We ran r2SCAN+U+rVV10 on LiTlMn<sub>2</sub>Cl<sub>6</sub> (C2/c) and found that its band centre from the valence band top (filled shells, Cl 3p) is -2.25 eV. We ran r2SCAN on a neutral Ba-site vacancy (VBa) in BaAu<sub>5</sub> (P6/mmm) (Ba-rich growth conditions) and found that its unrelaxed formation energy is 3.49 eV. We ran PBEsol on Sn<sub>3</sub>Ge<sub>4</sub>C (P3m1) (at 1.5 GPa) and found that its lowest optical phonon at the zone centre (negative if imaginary) is 27.71 cm⁻¹. When TiPdCu (I4mm) is calculated with r2SCAN (remark: metallic, and in good metals electrons carry most of the heat), the bulk over shear modulus is 3.05, the longitudinal sound speed is 5.38 km/s, the transverse sound speed is 2.57 km/s, the mean sound speed is 2.89 km/s, the Debye temperature is 355 K and the minimum lattice thermal conductivity is 1.0 W/(m K). When Cs<sub>24</sub>Pr<sub>7</sub>CrO<sub>24</sub> (Cm) is calculated with PBEsol (remark: 4f moments left out), the net magnetic moment is 0.00 μB/atom. We ran r2SCAN on cuprite Cu<sub>2</sub>O (uniaxial strain ε = +2.25% along [111]) and found that its lowest optical phonon at the zone centre (negative if imaginary) is 70.85 cm⁻¹. We ran r2SCAN + spin-orbit coupling on CoPd<sub>3</sub> (Imm2) and found that its orbital moments (spins along c, Co) is 0.084 μB and its orbital moments (spins along b, Co) is 0.092 μB. When SrCa<sub>3</sub>Lu<sub>8</sub>O<sub>16</sub> (Pm) is calculated with r2SCAN+U ΔSCF, scaled to measurement, the estimated energy of Ce³⁺'s lowest 4f-5d absorption is 2.85 eV. We ran r2SCAN on CaYPd<sub>4</sub>Ge<sub>2</sub> (P-6m2) and found that its elastic constant (C11) is 179 GPa, its elastic constant (C12) is 95.4 GPa, its elastic constant (C13) is 56.2 GPa, its elastic constant (C33) is 107 GPa and its elastic constant (C44) is 36.5 GPa. When an O substitutional on N (ON) in C<sub>8</sub>H<sub>8</sub>Cu<sub>2</sub>N<sub>8</sub> (P2<sub>1</sub>/c) (Wyckoff 4e, x = 0.06, y = 0.2, z = 0.72) is calculated with HSE06, the transition level above valence band (+1/0) is 2.50 eV and the transition level below conduction band (+1/0) is 1.59 eV. We ran r2SCAN+rVV10 on V<sub>2</sub>S (P4/nmm) and found that its exfoliation energy is 35.6 meV/Å², its exfoliation energy is 56 meV/atom, its layer states at Fermi level is 0.59 per eV per atom, its layer work function is 4.45 eV and its layer net moment is 0.37 μB per formula unit. We ran r2SCAN+rVV10 on C<sub>18</sub>H<sub>12</sub>Br<sub>2</sub> (P2<sub>1</sub>/c) and found that its hole mass (at 7° from a) is 2.4 m_e, its hole mass (along b) is 7.0 m_e and its hole mass (at 7° from the normal to the ab plane) is 11 m_e. When CsMnBr<sub>3</sub> (P6<sub>3</sub>/mmc) is calculated with MS2, the formation energy is -1.41 eV/atom. We ran r2SCAN+U shifted to the HSE06 gap on SrCoSbO5 (C2/c) and found that its onset of direct absorption at 1 per μm is 3.27 eV, its theoretical onset above band gap is 0.22 eV, its onset of direct absorption at 10 per μm is 3.75 eV, its direct absorption at 589 nm is 0.00 per μm and its efficiency of an ideal solar cell 0.5 μm thick by direct absorption is 2.4 %. When a film of Ir(001) on polar orthorhombic hafnia-structured HfO<sub>2</sub>(100) is calculated with r2SCAN+rVV10 (remark: this method failed a lab check: a work of adhesion's change between two substrates), the work of separation is 1.97 J/m², the work of adhesion (at most twice the metal's surface energy) is 1.97 J/m² and the contact angle is 116 degrees. When a L12 NbIr<sub>3</sub>(110)/hexagonal CuScO<sub>2</sub>(11-20) Schottky contact is calculated with r2SCAN+rVV10 with HSE06 band edges (remark: this method failed a lab check: a barrier's change between two metals on one substrate), the electron barrier is 1.75 eV and the hole barrier is 1.91 eV. We ran r2SCAN+rVV10 on P-62m Pd2Si(11-21) on Cmcm ZrSi2(010) and found that its work of separation is 2.90 J/m², its shortest distance across is 2.42 Å and its contact potential is 0.937 eV. We ran r2SCAN+U+rVV10 on CoMoTeO<sub>6</sub> (P2<sub>1</sub>2<sub>1</sub>2) and found that its bulk modulus is 71 GPa. We ran r2SCAN with HSE06 band edges on Er5Ga3 on α-Ga2O3(0001) (remark: this method failed its lab check; 4f levels left out) and found that its electron barrier is 0.26 eV and its hole barrier is 4.36 eV. When SrLa<sub>2</sub>Te<sub>4</sub> (Cmcm) is calculated with r2SCAN+rVV10 shifted to the HSE06 gap, the refractive index at long wavelengths is 2.70, the electronic permittivity is 7.27, the refractive index at 589 nm is 3.14, the birefringence at long wavelengths is 0.031, the birefringence at 589 nm is 0.107 and the onset of direct absorption at 1 per μm is 1.93 eV. We ran r2SCAN+rVV10 on C<sub>20</sub>H<sub>22</sub>Br<sub>2</sub>I<sub>2</sub>N<sub>8</sub>O<sub>4</sub>S<sub>2</sub> (P-1) and found that its mean Bader basin volume (C) is 9.9 Å³, its mean Bader basin volume (H) is 4.6 Å³, its mean Bader basin volume (O) is 17.4 Å³, its mean Bader basin volume (N) is 14.4 Å³, its mean Bader basin volume (S) is 5.5 Å³ and its mean Bader basin volume (I) is 48.3 Å³. When a (100)-oriented cubic NiO surface is calculated with r2SCAN, the surface energy is 1.13 J/m2. When TiNb<sub>2</sub>Fe<sub>4</sub>Al (P4/mmm) (double counting: fixed, bands: pbesol, kelvin: 600) is calculated with PBEsol+DMFT at 600 K with a fixed double counting, the magnetic ions' share of the states at the poorer edge of the gap by DMFT, taken as 0 if there is no gap or a wide band sets it is 0.00 %. When a Ba substitutional on Sr (BaSr) in Sr<sub>2</sub>(NO<sub>3</sub>)(OH)<sub>3</sub> (P-62m) (μ<sub>i</sub> fixed by the host's decomposition phases) is calculated with r2SCAN with HSE06 band edges, the formation energy with Fermi level in mid gap is 0.37 eV. We ran r2SCAN on Ba<sub>2</sub>SrSbO<sub>6</sub> (R-3) and found that its field gradient Vzz (Ba) is 4.05 ×10²¹ V/m², its field gradient's asymmetry (Ba) is 0.00, its quadrupole coupling size (Ba) is 23.1 MHz, its highest NQR line (Ba) is 11.6 MHz, its field gradient Vzz (Sr) is 2.88 ×10²¹ V/m² and its field gradient's asymmetry (Sr) is 0.00. When chalcopyrite ZnSnSb<sub>2</sub>(100) covered by tetragonal Nb<sub>3</sub>B<sub>2</sub>(100) is calculated with r2SCAN+rVV10 (remark: this method failed a lab check: work of separation), the work of separation is 2.72 J/m². We ran r2SCAN on Nb<sub>3</sub>Se<sub>4</sub> (P6<sub>3</sub>/m) and found that its formation energy is -1.03 eV/atom. When neutral As on the Ni site (AsNi) in Mg<sub>2</sub>Ni<sub>3</sub>As (R-3m) (24-site supercell, all Δμ = 0 relative to the elemental phases) is calculated with HSE06 (remark: doubtful: it includes the strain energy of another functional's geometry), the formation energy is 0.93 eV. When a Mn substitutional on Cu (MnCu) in CaCuSF (P4/nmm) is calculated with r2SCAN with HSE06 band edges, the transition level above valence band (+1/0) is 2.29 eV, the transition level below conduction band (+1/0) is 0.61 eV, the transition level above valence band (0/-1) is 2.73 eV and the transition level below conduction band (0/-1) is 0.16 eV. We ran r2SCAN on V<sub>3</sub>Co<sub>20</sub>B<sub>6</sub> (Fm-3m) and found that its magnetisation is 0.90 T and its spin polarisation at Fermi level is -50 %. When Eu<sub>2</sub>MgH<sub>6</sub> (P-3m1) is calculated with r2SCAN, the energy above hull is 7 meV/atom, the cohesive energy is 2.78 eV/atom and the density is 5.44 g/cm³. When Ca<sub>3</sub>BeN<sub>2</sub>O (P4/mmm) is calculated with PBEsol, the volume is 14.0 Å³/atom.